[r2SCAN] VCoGe (Pnma): ρλ along the worst axis = 230 ×10⁻¹⁶ Ω m²
[r2SCAN] Ca2NiN2 (C2/m): ρλ along the worst axis = 796 ×10⁻¹⁶ Ω m²
[r2SCAN] Hf2Pd2Au2InAl (P-4m2): ρλ along the worst axis = 14.8 ×10⁻¹⁶ Ω m²
[r2SCAN] La2Ru2CP2 (C2/m): ρλ along the worst axis = 29.8 ×10⁻¹⁶ Ω m²